Within r2SCAN+rVV10, TlCuS (P4/nmm) is found to have a unit-cell volume (Z = 2) of 122.8 Å³.
Cd2AsBr (#160) was studied in SevenNet-l3i5+D3(BJ) (machine-learned potential), where its unit-cell volume (hexagonal axes, 12 atoms) equals 367.6 Å³.
ordered Ge0.5Si0.5O2 (#65) was studied in GGA-PBE, where its unit-cell volume equals 107.1 Å³ and its number of atoms in the cell equals 12.
HfSi2 (#181) was studied in r²SCAN, where its unit-cell volume equals 144.1 Å³ and its number of formula units Z equals 3.
Within r²SCAN, BaZn2Bi2 (I4/mmm) is found to have a unit-cell volume of 283.7 Å³, a number of atoms in the cell of 10 and a volume per atom of 28.37 Å³.
Within GGA-PBEsol, hexagonal close-packed Ta is found to have a unit-cell volume (2 atoms) of 36.31 Å³.
Within HSEsol, Lu4AuCu2Ga (#166) is found to have a unit-cell volume (hexagonal axes) of 485.2 Å³, a number of formula units Z of 3 and a volume per atom of 20.22 Å³.
Eu2(SO4)3 (#167) was studied in r²SCAN, where its unit-cell volume (hexagonal axes) equals 1845 Å³, its number of atoms in the cell equals 102 and its volume per atom equals 18.09 Å³.
monoclinic Li3InCl6 (#12) was studied in r²SCAN, where its unit-cell volume (20 atoms) equals 425.4 Å³.
Rb2AuCl (#123) was studied in WC, where its unit-cell volume equals 124.3 Å³ and its number of atoms in the cell equals 4.
Within SevenNet-l3i5 (machine-learned potential), Li2PbF6 (#162) is found to have a unit-cell volume of 107.6 Å³, a number of formula units Z of 1 and a volume per atom of 11.96 Å³.
Hf6RuTeSe (#174) was studied in HSE, where its unit-cell volume (9 atoms) equals 180.6 Å³.
Within revPBE, ZrRuNiSi2 (#119) is found to have a unit-cell volume of 148.3 Å³ and a number of atoms in the cell of 10.
K2Be2O3 (#199) was studied in r²SCAN, where its unit-cell volume equals 425.0 Å³, its number of atoms in the cell equals 28 and its volume per atom equals 15.18 Å³.
B1 InAs was studied in GGA-PBE, where its unit-cell volume (8 atoms) equals 191.8 Å³ and its volume per atom equals 23.97 Å³.
ZrTaSn (#129) was studied in PET-MAD-S 1.6 (machine-learned potential), where its unit-cell volume equals 127.4 Å³ and its number of atoms in the cell equals 6.
TiRuO3 (R3c) was studied in MACE-MPA-0 (machine-learned potential), where its unit-cell volume (hexagonal axes) equals 313.2 Å³ and its number of atoms in the cell equals 30.
BaBi3Fe3TiO12 (#1) was studied in r²SCAN, where its unit-cell volume equals 268.4 Å³ and its number of atoms in the cell equals 20.
cubic antiperovskite Sr3SnO was studied in HSE, where its unit-cell volume equals 136.9 Å³ and its number of atoms in the cell equals 5.
Within PBE+U, Rb2NiGe2O6 (#20) is found to have a unit-cell volume (44 atoms) of 750.2 Å³ and a volume per atom of 17.05 Å³.
TiCrCSi (#160) was studied in GGA-PBEsol, where its unit-cell volume (hexagonal axes) equals 138.9 Å³, its number of formula units Z equals 3 and its volume per atom equals 11.58 Å³.
Within r2SCAN+rVV10, MgBeSe2 (#31) is found to have a unit-cell volume (80 atoms) of 1515 Å³ and a volume per atom of 18.94 Å³.
Within MS0, CoNiAl2 (P4/mmm) is found to have a unit-cell volume (4 atoms) of 45.88 Å³ and a volume per atom of 11.47 Å³.
Hf3ZnAl3Si2 (#189) was studied in DFT-LDA, where its unit-cell volume (Z = 1) equals 142.4 Å³ and its volume per atom equals 15.82 Å³.